Calculated properties

With r2SCAN+U+rVV10, we obtain for Rb3Mn2I2Cl5 (space group I4/mmm) an energy above the convex hull of 0.0 meV per atom, a crystallographic density D_x of 3.68 g/cc and a formation energy E_f calculated with spin–orbit coupling (SOC) of -1.806 eV per atom. With DFT-r2SCAN, we obtain for Sc2ZnAl3 (space group P6_3/mmc) a magnetization M of 0.1 μB/atom. Calculations on neutral Ar_i in Y6RuI10 (space group P-1) (supercell size: 34 atoms, reference: pure elements) with PET-OMat-S (machine-learned potential) yield a formation enthalpy of 1.0 eV. Calculations on CaYIrGa (space group Amm2) with DFT-r2SCAN yield a bulk resistivity times mean free path along the axis where the product is largest of 18.5 ×10⁻¹⁶ Ω m².